hcp Fe (P6_3/mmc, hexagonal) / DFT-PBE / unit cell volume: 20.49 Å³ / number of atoms in the cell: 2
tetragonal ZnCdO2 (P4/mmm, tetragonal) / DFT-PBEsol / unit cell volume (4 atoms): 46.42 Å³
orthorhombic HfO2 (Pbcn, orthorhombic) / DFT-r2SCAN / unit cell volume (Z = 4): 147.0 Å³ / volume per atom: 12.25 Å³
L12 CrPt3 (Pm-3m, cubic) / DFT-PBEsol / unit cell volume (Z = 1): 57.60 Å³
hexagonal TaS2 (P6_3/mmc, hexagonal) / DFT-PBE / unit cell volume: 135.4 Å³ / number of atoms in the cell: 6 / volume per atom: 22.57 Å³
hexagonal ZnO (P6_3mc, hexagonal) / DFT-PBE / unit cell volume: 99.22 Å³ / number of atoms in the cell: 8
Mg2Zn7InSbTeO16 (C2221) / DFT-r2SCAN / unit cell volume (Z = 4): 1271 Å³
tetragonal SrMg9Ag2 (I4_1/amd, tetragonal) / DFT-r2SCAN / unit cell volume: 1118 Å³ / number of atoms in the cell: 48 / volume per atom: 23.29 Å³